DFT results

Calculations on vanadium incorporated on the lithium sublattice in As2 In1 K2 Li1 [#64] (in the growth that favours it most) with r2SCAN+rVV10 with HSE06 band edges yield a formation energy with Fermi level at valence band top (charge +3) of 0.29 eV, a formation energy with Fermi level at valence band top (charge +2) of -0.20 eV, a formation energy with Fermi level at valence band top (charge +1) of 0.26 eV, a formation energy with Fermi level at valence band top (charge 0) of 1.54 eV and a formation energy with Fermi level at valence band top (charge -1) of 3.22 eV. With PET-OMat-S (machine-learned potential), we obtain for cubic MnZrF6 a volume of 18.0 Å³ per atom. Calculations on Er4 Ge6 Os7 [#229] with r2SCAN yield a colour CIELAB (L*) of 73, a colour CIELAB (a*) of -2, a colour CIELAB (b*) of 3 and a colour CIELAB (C*) of 3. Calculations on a N_{O} center in O9 Pb3 Ti2 Zr1 [#25] (site 1c at 0.5 0 0.65) with r2SCAN with HSE06 band edges yield a zero phonon line (electron capture at charge 0) of 2.70 eV, a relaxation energy (electron capture at charge 0) of 0.83 eV, a mean phonon energy (electron capture at charge 0) of 58 meV, a lower bound on the Huang Rhys factor (electron capture at charge 0) of 14.3, a classical barrier to nonradiative capture (electron capture at charge 0) of 1.05 eV and an emission peak if radiative (electron capture at charge 0) of 1.86 eV. Calculations on As2 Sb2 Sn2 Sr1 [#166] with r2SCAN yield an energy of formation of -0.45 eV per atom. With r2SCAN, we obtain for Ca1 O7 P2 Pt1 [#74] a cohesive energy with spin-orbit coupling of 5.39 eV/atom. With r2SCAN+rVV10, we obtain for RuIrBi6 [C2/m] an electrons per atom (filled shells, Ru 4d) of 7.6, a band centre from the Fermi level (filled shells, Ru 4d) of -1.68 eV, an electrons per atom (filled shells, Ir 5d) of 8.2, a band centre from the Fermi level (filled shells, Ir 5d) of -2.39 eV, an electrons per atom (filled shells, Bi 6s) of 1.8 and a band centre from the Fermi level (filled shells, Bi 6s) of -10.65 eV. With r2SCAN, we obtain for Ge1 Si4 Sn3 [#156] (+0.8% biaxial strain in the (0001) plane) a density of states within about 0.2 eV of the Fermi level of 0.022 states/eV per atom, an energy relative to the unstrained cell of 1.520 meV/atom and a mean in-plane stress, positive in tension of 1.226 GPa.